Calculated properties

phenacite-type Li₂WO₄, temperature: 300
functional: Boltzmann equation in r2SCAN
avg. lattice thermal conductivity (LTC) at 300 K with the r2SCAN meta-GGA: 3.4 W m⁻¹ K⁻¹
300 K lattice thermal conductivity (LTC) in the lowest-κ direction from r2SCAN Boltzmann transport calculations: 3.08 W m⁻¹ K⁻¹
r2SCAN Boltzmann-transport lattice thermal conductivity anisotropy (highest/lowest direction) at 300 K: 1.28
r2SCAN BTE mode-averaged phonon linewidth normalized by frequency at 300 K: 2.1 %
off-diagonal fraction κOD/κL at 300 K (BTE, r2SCAN): 12 %

BaHf(BO₃)₂ in R-3, temperature: 300
functional: Boltzmann equation in r2SCAN
avg. lattice thermal conductivity (LTC) at 300 K with the r2SCAN meta-GGA: 2.15 W m⁻¹ K⁻¹

Na2Ca5I12 in C2/m, temperature: 300
functional: Boltzmann equation in r2SCAN
avg. lattice thermal conductivity (LTC) at 300 K with the r2SCAN meta-GGA: 0.37 W m⁻¹ K⁻¹
300 K lattice thermal conductivity (LTC) in the lowest-κ direction from r2SCAN Boltzmann transport calculations: 0.19 W m⁻¹ K⁻¹
r2SCAN Boltzmann-transport lattice thermal conductivity anisotropy (highest/lowest direction) at 300 K: 2.54
r2SCAN BTE mode-averaged phonon linewidth normalized by frequency at 300 K: 6.3 %
off-diagonal fraction κOD/κL at 300 K (BTE, r2SCAN): 33 %